DFT results

compound; space group; theory; result; observed
Ag4HgGe2S7; #9; r2SCAN meta-GGA; "largest electro-optic tensor element rij 12.4 pm/V; maximum n³r 236 pm/V; max. EO figure of merit n³r/εr (εr parallel to the field) 16.5 pm/V"; -
TaTeO5; #1; r2SCAN meta-GGA; "largest electro-optic tensor element rij 16.2 pm/V; maximum n³r 218 pm/V; max. EO figure of merit n³r/εr (εr parallel to the field) 5.85 pm/V"; -
SrTiGe2O7; #5; r2SCAN meta-GGA; "largest electro-optic tensor element rij 7.01 pm/V; maximum n³r 53.7 pm/V; max. EO figure of merit n³r/εr (εr parallel to the field) 3.76 pm/V"; -
InAlS3; Cmc21; r2SCAN and r2SCAN+rVV10; "largest electro-optic tensor element rij 2.85 pm/V; maximum n³r 29.5 pm/V; max. EO figure of merit n³r/εr (εr parallel to the field) 2.52 pm/V"; -
sulvanite-type copper vanadium selenide; -; r2SCAN meta-GGA; "largest electro-optic tensor element rij 0.21 pm/V; maximum n³r 4.52 pm/V; max. EO figure of merit n³r/εr (εr parallel to the field) 0.56 pm/V; RI 2.78"; -
half-Heusler ZrNiGe; #216; r2SCAN meta-GGA; "largest electro-optic tensor element rij 1.76 pm/V; maximum n³r 139 pm/V; max. EO figure of merit n³r/εr (εr parallel to the field) 5.97 pm/V; RI 4.292"; -
NaSbP2S6; #4; r2SCAN meta-GGA; "largest electro-optic tensor element rij 12.9 pm/V; maximum n³r 161 pm/V; max. EO figure of merit n³r/εr (εr parallel to the field) 13.6 pm/V"; -
KZn4Sb3O12; #146; r2SCAN meta-GGA; "largest electro-optic tensor element rij 0.29 pm/V; maximum n³r 2.10 pm/V; max. EO figure of merit n³r/εr (εr parallel to the field) 0.24 pm/V"; -
cubic YOF; F-43m; r2SCAN meta-GGA; "largest electro-optic tensor element rij 7.74 pm/V; maximum n³r 47.1 pm/V; max. EO figure of merit n³r/εr (εr parallel to the field) 3.52 pm/V; RI 1.826"; YOF (orthorhombic): refractive index 1.76 (at 589 nm)
CdZnSeS; P3m1; r2SCAN meta-GGA; "largest electro-optic tensor element rij 3.05 pm/V; maximum n³r 44.3 pm/V; max. EO figure of merit n³r/εr (εr parallel to the field) 4.71 pm/V"; -
Mg2CdS3; #43; r2SCAN meta-GGA; "largest electro-optic tensor element rij 1.33 pm/V; maximum n³r 11.6 pm/V; max. EO figure of merit n³r/εr (εr parallel to the field) 1.65 pm/V"; -
SrBiO3; R3; r2SCAN meta-GGA; "largest electro-optic tensor element rij 4.57 pm/V; maximum n³r 42.1 pm/V; max. EO figure of merit n³r/εr (εr parallel to the field) 1.89 pm/V"; -